GaHKP (space group P3m1)
functional: LDA
static relative permittivity: 10

CdCuGaS$_{3}$ (space group Cm)
functional: r²SCAN
static relative permittivity: 10

Ag$_{2}$S$_{2}$Se$_{2}$SnSr (space group C2)
functional: r2SCAN and r2SCAN+rVV10
static relative permittivity: 15

AsNiO$_{3}$ (space group P1)
functional: r2SCAN+U and HSE06
static relative permittivity: 9

Ba$_{2}$LuO$_{6}$P (space group Fm$\bar{3}$m)
functional: PBEsol
static relative permittivity: 20

silicon(II) sulfide (space group Cmc2$_{1}$)
functional: r2SCAN and r2SCAN+rVV10
static relative permittivity: 9

Cs2LiTlCl6 (space group Fm-3m), +1% biaxial strain in the (001) plane
functional: PBEsol
static relative permittivity: 17

CaYCuSe3 (space group Cmcm)
functional: r²SCAN
static relative permittivity: 17

BiGe$_{2}$Mg$_{2}$P$_{3}$ (space group C2)
functional: r²SCAN
remark: doubtful
static relative permittivity: 13

CsRbLiInH6 (space group P3m1), -1.6% biaxial strain in the (0001) plane
functional: PBEsol
static relative permittivity: 10

ABW-type AlO$_{4}$RbSi
functional: r²SCAN
static relative permittivity: 7

Sr2YTaO6 (space group P21/c)
functional: revPBE+D3
static relative permittivity: 28
measured: Sr(Y0.5Ta0.5)O3 (alloy, perovskite): static permittivity 28 (ceramic, microwave frequency)

gallium orthovanadate (space group Cmcm)
functional: r2SCAN+D3(BJ)
static relative permittivity: 10

AgCl$_{5}$K$_{4}$ (space group R$\bar{3}$m)
functional: PBEsol
static relative permittivity: 7

potassium metaaluminate (space group I$\bar{4}$2d)
functional: PBEsol
static relative permittivity: 9

Ba3Mg3SbAs2H3 (space group R3)
functional: PBEsol
static relative permittivity: 16

ordered Ba$_{0.25}$Sr$_{2.75}$AlO$_{4}$F (space group P422)
functional: r²SCAN
static relative permittivity: 16

Ag$_{2}$In$_{2}$S$_{6}$Si (space group Cc)
functional: r²SCAN
static relative permittivity: 10

α-beryllium dichloride (space group Ibam)
functional: r2SCAN and r2SCAN+rVV10
static relative permittivity: 4

B$_{2}$BeC$_{2}$ (space group Pmmn)
functional: r²SCAN
static relative permittivity: 10

ordered ZnS$_{0.25}$Te$_{0.75}$ (space group I$\bar{4}$2m)
functional: PBEsol
remark: doubtful
static relative permittivity: 11

ordered CsNaMg$_{0.5}$Zn$_{0.5}$O$_{2}$ (space group C2)
functional: PBEsol
static relative permittivity: 13

ordered Mg$_{0.5}$Hg$_{0.25}$Zn$_{0.25}$S (space group P3m1), at 2 GPa
functional: PBEsol
remark: doubtful
static relative permittivity: 9

Ga2Al3N5 (space group R3m)
functional: r²SCAN
static relative permittivity: 9

CuNbO$_{3}$ (space group C2/m)
functional: r2SCAN+D3(BJ)-ATM
remark: doubtful
static relative permittivity: 19

Cs3Mo2O6F3 (space group P63/mmc)
functional: r²SCAN
static relative permittivity: 7

double perovskite bismuth iron chromium oxide
functional: r2SCAN+U and HSE06
static relative permittivity: 44

gadolinium disilicate (space group C2/m)
functional: r2SCAN and HSE06
static relative permittivity: 9

ordered AlSb$_{0.5}$As$_{0.5}$ (space group I$\bar{4}$2d)
functional: r2SCAN and r2SCAN+rVV10
static relative permittivity: 11

CsRbAu2H6 (space group I-4m2)
functional: r²SCAN
static relative permittivity: 8

O$_{4}$SeTi (space group C2/c)
functional: r2SCAN+D4
static relative permittivity: 28

Co$_{5}$O$_{8}$Rh (space group R$\bar{3}$m)
functional: r2SCAN+U and HSE06
static relative permittivity: 9